Simulation summary

formula & symmetry & theory & remark & result \\
\hline
trigonal In3Ga3N4As2 & P3m1 & PET-MAD-S 1.6 (machine-learned potential) & - & unit-cell volume 202.6 Å³; number of formula units Z 1 \\
orthorhombic SrAg2InGe & Imm2 & HISS & - & unit cell volume (10 atoms) 236.3 Å³; volume per atom 23.63 Å³ \\
orthorhombic Sn2RuTaO6 & Pmm2 & PBEsol & - & cell volume 127.8 Å³; number of formula units Z 1 \\
MgGa2GeN4 & Pmn21 & HSE06 & - & unit cell volume 184.3 Å³; number of atoms in the cell 16; volume per atom 11.52 Å³ \\
monoclinic Cu2Sc2S3Se & C2 & PBEsol & - & volume of the unit cell 337.4 Å³; number of formula units Z 2 \\
hexagonal KSnP & P63mc & PET-OMAD-S+D3(BJ) (machine-learned potential) & - & unit cell volume 162.9 Å³; number of formula units Z 2 \\
orthorhombic NbCrP & Pnma & CHGNet 0.3.0 (machine-learned potential) & doubtful: it relaxed to a cell whose proportions differ from the given one's by over 8% & unit cell volume 163.8 Å³; number of atoms in the cell 12 \\
rhombohedral RbYPo2 & R-3m & r²SCAN+rVV10 & - & unit cell volume (hexagonal axes) 471.0 Å³; number of formula units Z 3 \\
tetragonal Ca4BiTe2Br & I4/mmm & PET-OMAD-S (machine-learned potential) & - & unit cell volume (Z = 2) 496.3 Å³; volume per atom 31.02 Å³ \\
monoclinic Ba3Si4P6 & P21/m & r²SCAN & - & volume of the conventional unit cell 633.4 Å³; number of formula units Z 2 \\
post-perovskite magnesium metagermanate & Cmcm & TPSS & - & cell volume (Z = 4) 187.9 Å³; volume per atom 9.397 Å³ \\
orthorhombic InGaAl2Sb4 & Amm2 & PBEsol & - & unit cell volume (16 atoms) 486.2 Å³ \\
Sr3Y2Ag2O5Se2 & I4/mmm & r²SCAN & - & unit cell volume (Z = 2) 530.4 Å³; volume per atom 18.94 Å³ \\
orthorhombic CaSn2O5 & Cmcm & r²SCAN & - & unit cell volume (32 atoms) 456.3 Å³ \\
orthorhombic elemental chlorine & Cmce & LDA & doubtful: it relaxed to a cell whose proportions differ from the given one's by over 8% & unit cell volume 174.6 Å³; number of atoms in the cell 8; volume per atom 21.82 Å³ \\
tetragonal Pb2OF2 & P42/nmc & SevenNet-l3i5 (machine-learned potential) & - & volume of the unit cell (20 atoms) 414.9 Å³ \\